Simulation summary

BiMnBr5 [C2/c] | r2SCAN+U+rVV10 | splitting between the top valence band and the next same-spin band: 0.17 eV
triclinic CoO6Sr2Tc [P-1] | r2SCAN+U | splitting between the top valence band and the next same-spin band: 0.68 eV